Calculated properties

* FrOsF6 (space group R-3), (11-20) surface, 8.1 Å film: DFT-PBEsol CBM depth below vacuum 5.4 eV
* hexagonal MnPtGa (space group #194), dilute solid solution of vanadium: DFT-r2SCAN (remark: it replaces Mn) solution enthalpy at the solid solubility limit -0.01 eV, ΔV on adding the solute -0.5 Å³ per solute atom, μ_solute -2.2 Bohr magnetons
* RbK3U2Te6 (space group C2/m): r2SCAN+rVV10 calculated E_gap 0.0 eV
* CaZn5 (space group P6/mmm): DFT-r2SCAN shear modulus G 48 GPa, Young's modulus E 118 GPa